DFT results

Q: What does PBEsol give for TiTaGe2 (R-3m)?
A: The elastic stiffness coefficient c13 is 125.6 GPa, the elastic stiffness coefficient c33 is 171.4 GPa, the elastic stiffness coefficient c44 is 105.4 GPa, the orientationally averaged unscreened plasma frequency is 4.208 eV, the in-plane Drude plasma frequency is 4.335 eV and the ħω_p,c is 3.942 eV.

Q: What does r²SCAN give for ordered Ta0.5Nb0.5C (P-6m2)?
A: The elastic stiffness coefficient c13 is 136.3 GPa, the elastic stiffness coefficient c33 is 749.6 GPa, the elastic stiffness coefficient c44 is 52.31 GPa, the orientationally averaged unscreened plasma frequency is 5.292 eV, the in-plane Drude plasma frequency is 5.730 eV and the ħω_p,c is 4.284 eV.

Task: estimate the PBEsol result for AuAg2Cd (P-3m1).
Answer: elastic stiffness coefficient c13 87.54 GPa, elastic stiffness coefficient c33 182.6 GPa, elastic stiffness coefficient c44 27.46 GPa, orientationally averaged unscreened plasma frequency 7.836 eV, in-plane Drude plasma frequency 7.779 eV and ħω_p,c 7.949 eV

Q: What does PBEsol give for VNbCN (P3m1)?
A: The elastic stiffness coefficient c13 is 173.6 GPa, the elastic stiffness coefficient c33 is 653.2 GPa, the elastic stiffness coefficient c44 is 107.6 GPa, the orientationally averaged unscreened plasma frequency is 4.526 eV, the in-plane Drude plasma frequency is 4.501 eV and the ħω_p,c is 4.576 eV.

Task: estimate the PBEsol result for CuIr (P-3m1).
Answer: elastic stiffness coefficient c13 146.8 GPa, elastic stiffness coefficient c33 395.9 GPa, elastic stiffness coefficient c44 74.11 GPa, orientationally averaged unscreened plasma frequency 6.358 eV, in-plane Drude plasma frequency 6.432 eV and ħω_p,c 6.207 eV

Q: What does PBEsol give for TiRuAgGa (I-4m2) (on the lattice of TiRuAgAl)?
A: The elastic stiffness coefficient c13 is 128.5 GPa, the elastic stiffness coefficient c33 is 227.0 GPa, the elastic stiffness coefficient c44 is 55.95 GPa, the orientationally averaged unscreened plasma frequency is 4.446 eV, the in-plane Drude plasma frequency is 4.605 eV and the ħω_p,c is 4.108 eV.

Q: What does r²SCAN give for TiNbSi (P3m1)?
A: The elastic stiffness coefficient c13 is 106.8 GPa, the elastic stiffness coefficient c33 is 226.9 GPa, the elastic stiffness coefficient c44 is 51.83 GPa, the orientationally averaged unscreened plasma frequency is 4.351 eV, the in-plane Drude plasma frequency is 4.674 eV and the ħω_p,c is 3.619 eV.

Task: estimate the PBEsol result for CdCS3 (R-3c).
Answer: elastic stiffness coefficient c13 40.68 GPa, elastic stiffness coefficient c33 53.97 GPa, elastic stiffness coefficient c44 15.56 GPa, Poisson's ratio from the Hill-averaged bulk and shear moduli 0.346, longitudinal wave velocity of the polycrystalline aggregate 4.611 km s⁻¹ and polycrystalline transverse sound velocity 2.240 km s⁻¹

Task: estimate the r²SCAN result for TiCu2Al (P4mm).
Answer: elastic stiffness coefficient c13 131.4 GPa, elastic stiffness coefficient c33 147.1 GPa, elastic stiffness coefficient c44 105.3 GPa, Poisson's ratio from the Hill-averaged bulk and shear moduli 0.341, longitudinal wave velocity of the polycrystalline aggregate 5.762 km s⁻¹ and polycrystalline transverse sound velocity 2.831 km s⁻¹

Task: estimate the PBEsol result for MgCdZnTe3 (P3m1).
Answer: elastic stiffness coefficient c13 27.98 GPa, elastic stiffness coefficient c33 71.48 GPa, elastic stiffness coefficient c44 12.86 GPa, Poisson's ratio from the Hill-averaged bulk and shear moduli 0.338, longitudinal wave velocity of the polycrystalline aggregate 3.488 km s⁻¹ and polycrystalline transverse sound velocity 1.725 km s⁻¹

Q: What does PBEsol give for Pb2CdS3 (P-3m1)?
A: The elastic stiffness coefficient c13 is 52.87 GPa, the elastic stiffness coefficient c33 is 94.90 GPa, the elastic stiffness coefficient c44 is 33.92 GPa, the Poisson's ratio from the Hill-averaged bulk and shear moduli is 0.326, the longitudinal wave velocity of the polycrystalline aggregate is 3.749 km s⁻¹ and the polycrystalline transverse sound velocity is 1.904 km s⁻¹.

Q: What does PBEsol give for NbRuNiAl (P4mm)?
A: The elastic stiffness coefficient c13 is 187.6 GPa, the elastic stiffness coefficient c33 is 251.6 GPa, the elastic stiffness coefficient c44 is 89.87 GPa, the orientationally averaged unscreened plasma frequency is 4.715 eV, the in-plane Drude plasma frequency is 4.822 eV and the ħω_p,c is 4.492 eV.

Task: estimate the PBEsol result for MgZn2SSe2 (I-4m2).
Answer: elastic stiffness coefficient c13 52.45 GPa, elastic stiffness coefficient c33 85.65 GPa, elastic stiffness coefficient c44 28.70 GPa, Poisson's ratio from the Hill-averaged bulk and shear moduli 0.336, longitudinal wave velocity of the polycrystalline aggregate 4.684 km s⁻¹ and polycrystalline transverse sound velocity 2.329 km s⁻¹

Q: What does PBEsol give for RuPdSi2 (P4/mmm)?
A: The elastic stiffness coefficient c13 is 192.1 GPa, the elastic stiffness coefficient c33 is 241.9 GPa, the elastic stiffness coefficient c44 is 61.19 GPa, the Poisson's ratio from the Hill-averaged bulk and shear moduli is 0.378, the longitudinal wave velocity of the polycrystalline aggregate is 5.932 km s⁻¹ and the polycrystalline transverse sound velocity is 2.626 km s⁻¹.

Q: What does PBEsol give for TiSi2C3 (I-4m2)?
A: The elastic stiffness coefficient c13 is 140.4 GPa, the elastic stiffness coefficient c33 is 325.9 GPa, the elastic stiffness coefficient c44 is 65.93 GPa, the Poisson's ratio from the Hill-averaged bulk and shear moduli is 0.321, the longitudinal wave velocity of the polycrystalline aggregate is 9.456 km s⁻¹ and the polycrystalline transverse sound velocity is 4.851 km s⁻¹.

Q: What does PBEsol give for PtCuAl (P3m1)?
A: The elastic stiffness coefficient c13 is 125.4 GPa, the elastic stiffness coefficient c33 is 311.6 GPa, the elastic stiffness coefficient c44 is 61.47 GPa, the orientationally averaged unscreened plasma frequency is 7.003 eV, the in-plane Drude plasma frequency is 6.643 eV and the ħω_p,c is 7.674 eV.